Simulation summary

r2SCAN+rVV10 gives copper gallium aluminum telluride (Cu4Ga3AlTe8) (C2, #5) a bulk modulus B of 58 GPa. r2SCAN gives the N_O–Ca_Y pair in cubic yttria an E_rel (lowest found at r = 4.19 Å, q = -2, zero at the nearest pair) of -0.35 eV, an E_rel (lowest found at r = 4.33 Å, q = -2, zero at the nearest pair) of -0.31 eV and an E_rel (lowest found at r = 4.72 Å, q = -2, zero at the nearest pair) of -0.32 eV. r2SCAN gives the Ta-Nb-W compound TaNb2W5 (Cmcm, #63) a cell volume per atom of 17 Å³ per atom. HSE06 gives silver zinc vanadium oxide (AgZnVO4) (I-4, #82) a cell volume per atom of 16 Å³ per atom. r2SCAN+rVV10 predicts that Cs2KSbBr6 (P21/c) has a Bader partial charge averaged over Cs sites of 0.86 e, a Bader partial charge averaged over K sites of 0.83 e, a Bader partial charge averaged over Sb sites of 1.46 e and a Bader partial charge averaged over Br sites of -0.67 e. r2SCAN predicts that yttrium copper antimonide (Y4Cu3Sb8) (I-42m, #121) has a Bader partial charge averaged over Y sites of 1.69 e, a Bader partial charge averaged over Cu sites of -0.23 e and a Bader partial charge averaged over Sb sites of -0.76 e. r2SCAN+rVV10 with HSE06 band edges predicts that Br on Se's site in Cd4BeSe5 (I-4) (site 2c at 0 0.5 0.25, in the growth that favours it most) has a formation energy at the VBM for charge state +1 of -1.07 eV and a formation energy at the VBM for charge state 0 of 0.88 eV. rVV10 gives zirconium platinum selenide (Zr3PtSe8) (P-3m1, #164) (pressurized to 3 GPa) a cell volume per atom of 23 Å³ per atom.